Crystal; Theory; Remark; Result
PdCoO₂(0001)/SrCO₃(100) junction; r2SCAN+rVV10; this method failed a lab check: work of separation; ideal work of separation 1.23 J/m²
P3121 GaAsO4(01-12) on Pca21 HfO2(110); r2SCAN+rVV10; -; "ideal work of separation 1.45 J/m²; minimum interfacial distance 1.76 angstrom; interface dipole 1.24 eV"
Ag₃Sn(001)/Nb₃B₂(100) junction; r2SCAN+rVV10; -; "ideal work of separation 2.73 J/m²; minimum interfacial distance 2.35 angstrom; junction contact potential 0.45 eV"
Ta(100)/c-BN(110) junction; r2SCAN+rVV10; this method failed a lab check: work of separation; ideal work of separation 2.59 J/m²
Sc(0001)/TaN-terminated ε-TaN-structured TaN(0001); r2SCAN+rVV10; this method failed its lab check; "ideal work of separation 5.04 J/m²; work of adhesion (lesser of the work of separation and twice the metal surface energy) 3.00 J/m²; Young contact angle θY 0 °"
BiCuS₂(100)/Te(101̄0) junction; r2SCAN+rVV10; -; "ideal work of separation 0.33 J/m²; minimum interfacial distance 3.21 angstrom; interface dipole -0.15 eV"
Pbcn MgNb2O6(100) on Pbcn CaNb2O6(100); r2SCAN+rVV10; -; "ideal work of separation 2.76 J/m²; minimum interfacial distance 2.09 angstrom; interface dipole 2.50 eV"
rhombohedral InSe(0001)/SrHCl(001) junction; r2SCAN+rVV10; -; "ideal work of separation 0.18 J/m²; minimum interfacial distance 3.41 angstrom; interface dipole 0.04 eV"
Fe(110) on Si2N2O(010) (sinoite structure); r2SCAN+rVV10; this method failed its lab check; "ideal work of separation 2.53 J/m²; work of adhesion (lesser of the work of separation and twice the metal surface energy) 2.53 J/m²; Young contact angle θY 96 °"
BaO(100)/HgF₂(100) junction; r2SCAN+rVV10; -; "ideal work of separation 1.12 J/m²; minimum interfacial distance 2.72 angstrom; interface dipole -3.81 eV"
CdAs₂(100)/AlAs(111)A junction; r2SCAN+rVV10; -; "ideal work of separation 0.894 J/m²; minimum interfacial distance 2.42 angstrom; interface dipole -0.865 eV"
Pt₂Si(101)/Ca₂GeO₄(101) junction; r2SCAN+rVV10; this method failed a lab check: work of separation; ideal work of separation 1.14 J/m²